1. Sr2CuSbBr2 [R3m]: r2SCAN+rVV10 total magnetic moment per atom 0.00 μB/atom
2. Mg2SnP2Te [Cmc21]: r2SCANh total magnetic moment per atom 0.00 μB/atom
3. yttrium thorium phosphide YThP2 [P4/nmm]: r²SCAN total magnetic moment per atom 0.00 μB/atom
4. cesium tin bismuth arsenide Cs2SnBiAs [Ima2]: r²SCAN total magnetic moment per atom 0.00 μB/atom
5. sodium strontium tin sulfide Na2SrSnS4 [Fmm2]: r2SCAN+rVV10 total magnetic moment per atom 0.00 μB/atom
6. antifluorite Li2Te [Fm-3m]: r²SCAN total magnetic moment per atom 0.00 μB/atom
7. LaBi2O4Br [P4/mmm]: r2SCAN+rVV10 total magnetic moment per atom 0.00 μB/atom
8. Ruddlesden-Popper Sr3Cr2O7: GGA-PBE total magnetic moment per atom 0.00 μB/atom
9. BiPdO2Cl [I4mm]: r2SCAN+rVV10 total magnetic moment per atom 0.00 μB/atom
10. Rb3Ta(O2)4 [I-42m]: r²SCAN total magnetic moment per atom 0.00 μB/atom
11. Ba3SiO5 [I4/mcm]: GGA-PBEsol total magnetic moment per atom 0.00 μB/atom
12. cesium rubidium silver antimonide CsRb2Ag3Sb2 [R3m]: r²SCAN total magnetic moment per atom 0.00 μB/atom
13. potassium palladium selenide KPd2Se3 [R-3m]: optB86b-vdW total magnetic moment per atom 0.00 μB/atom
14. Tb2MgGe2 [P4/mbm]: GGA-PBE (remark: 4f moments left out) total magnetic moment per atom 0.00 μB/atom
15. cesium potassium nickel fluoride Cs2K2Ni3F10 [I4/mmm]: r2SCAN+U total magnetic moment per atom 0.00 μB/atom
16. MnSb2F12 [P-1]: r2SCAN+U+rVV10 total magnetic moment per atom 0.00 μB/atom
17. TlPbTe2F2 [P4mm]: r2SCAN+rVV10 total magnetic moment per atom 0.00 μB/atom
18. NaBaBi [P-62m]: GGA-PBE total magnetic moment per atom 0.00 μB/atom
19. intermetallic NbCo2Zn [Fm-3m]: r2SCAN+rVV10 total magnetic moment per atom 0.00 μB/atom
20. vanadium oxide V2O3 [Ibca]: r²SCAN total magnetic moment per atom 0.80 μB/atom
21. Be3Al2Si5C8 [P3m1]: LDA total magnetic moment per atom 0.00 μB/atom
22. lead gallium oxide PbGa2O4 [Ama2]: r²SCAN total magnetic moment per atom 0.00 μB/atom
23. K2Y2GeTe5 [R3m]: r2SCAN+rVV10 total magnetic moment per atom 0.00 μB/atom
24. neptunium cobalt boride NpCoB4 [Pbam]: GGA-PBEsol (remark: the magnetic order is undecided) total magnetic moment per atom 0.49 μB/atom
25. Na2Ba2TeF4 [Cmmm]: r²SCAN total magnetic moment per atom 0.00 μB/atom
26. sodium tantalum telluride NaTaTe2 [P21/m]: r2SCAN+rVV10 total magnetic moment per atom 0.00 μB/atom
27. titanium manganese hydride Ti2MnH6 [Fm-3m]: r²SCAN total magnetic moment per atom 0.31 μB/atom
28. PbPoS3 [Pnma]: r²SCAN total magnetic moment per atom 0.00 μB/atom
29. ZrSnSe2S [Pnma]: HSE06+D3 total magnetic moment per atom 0.00 μB/atom
30. iron oxide Fe2O3 [C2/m]: r2SCAN+U total magnetic moment per atom 0.25 μB/atom [experiment: Fe2O3 (γ (maghemite)): saturation moment per atom 0.478 μB]
31. cesium cadmium phosphide CsCdP [P4/nmm]: GGA-PBE total magnetic moment per atom 0.00 μB/atom
32. RbAsO3 [R-3]: r2SCAN+rVV10 total magnetic moment per atom 0.00 μB/atom